First-principles data

At the PET-OMat-S (machine-learned potential) level, rhombohedral Sc4IrCu2In (#166) shows a volume of the conventional unit cell (hexagonal axes, Z = 3) of 444.5 Å³.
At the DFT-r2SCAN level, rhombohedral Ba2ThSnO6 (#148) shows a volume of the conventional unit cell (hexagonal axes) of 486.9 Å³ and a number of atoms in the cell of 30.
According to r²SCAN+rVV10, triclinic CrNbOF5 (#1) has a volume of the conventional unit cell of 102.3 Å³ and a number of atoms in the cell of 8.
At the DFT-PBEsol level, MoAl2Cu3 (C2) shows a volume of the conventional unit cell of 159.4 Å³, a number of formula units Z of 2 and a volume per atom of 13.28 Å³.
According to r²SCAN+SOC, monoclinic TaTi3Si4 (#6) has a volume of the conventional unit cell (Z = 1) of 118.3 Å³.
At the vdW-DF-C09 level, monoclinic Si2Ge2C (#8) shows a volume of the conventional unit cell (Z = 4) of 342.4 Å³ and a volume per atom of 17.12 Å³.
According to MACE-MPA-0 (machine-learned potential), orthorhombic BaBiO2Cl (#63) has a volume of the conventional unit cell (Z = 4) of 470.9 Å³ and a volume per atom of 23.54 Å³.
At the PET-OMat-S (machine-learned potential) level, cubic CsOs2S6 (#227) shows a volume of the conventional unit cell (Z = 8) of 1822 Å³.
According to DFT-PBEsol, cubic ordered Zn0.75Cd0.25S (#215) has a volume of the conventional unit cell (8 atoms) of 163.7 Å³.
At the DFT-PBEsol level, orthorhombic TiGeO4 (#65) shows a volume of the conventional unit cell of 119.1 Å³, a number of atoms in the cell of 12 and a volume per atom of 9.927 Å³.
According to DFT-HSE06, Ge7C (Amm2) has a volume of the conventional unit cell (Z = 2) of 319.7 Å³.
According to DFT-PBEsol, monoclinic AlZr5C6 (#12) has a volume of the conventional unit cell (24 atoms) of 297.0 Å³.
According to DFT-PBEsol, ZrSi2 (Cmcm) has a volume of the conventional unit cell of 196.0 Å³, a number of formula units Z of 4 and a volume per atom of 16.33 Å³.
According to PET-OMat-S (machine-learned potential), trigonal barium zincate (#152) has a volume of the conventional unit cell (12 atoms) of 210.8 Å³ and a volume per atom of 17.57 Å³.
According to DFT-r2SCAN, tetragonal Ti2MoCu (#123) has a volume of the conventional unit cell of 60.30 Å³ and a number of atoms in the cell of 4.
At the DFT-PBEsol level, monoclinic Hf2FeCo4Ni2 (#5) shows a volume of the conventional unit cell of 220.6 Å³ and a number of formula units Z of 2.
At the r²SCAN+rVV10 level, monoclinic KBa2AcS4 (#10) shows a volume of the conventional unit cell (Z = 1) of 249.4 Å³ and a volume per atom of 31.17 Å³.
At the r²SCAN+rVV10 level, tetragonal magnesium acetylide (#136) shows a volume of the conventional unit cell (Z = 2) of 75.84 Å³.
According to DFT-r2SCAN, monoclinic Nb3C2 (#12) has a volume of the conventional unit cell of 262.9 Å³ and a number of atoms in the cell of 20.
At the DFT-r2SCAN level, rhombohedral ScTaN2 (#166) shows a volume of the conventional unit cell (hexagonal axes) of 129.7 Å³ and a number of atoms in the cell of 12.
According to r²SCAN+rVV10, monoclinic bismuth tantalate (#15) has a volume of the conventional unit cell of 328.8 Å³, a number of atoms in the cell of 24 and a volume per atom of 13.70 Å³.
At the PET-OMAD-S+D3(BJ) (machine-learned potential) level, tetragonal lanthanum vanadate shows a volume of the conventional unit cell (24 atoms) of 360.2 Å³.
At the DFT-r2SCAN level, tetragonal Sc2Ni3IrSn4 (#115) shows a volume of the conventional unit cell (Z = 1) of 186.9 Å³.
According to MACE-MPA-0 (machine-learned potential), tetragonal Cu2GaScS4 (#82) has a volume of the conventional unit cell (16 atoms) of 325.2 Å³ and a volume per atom of 20.33 Å³.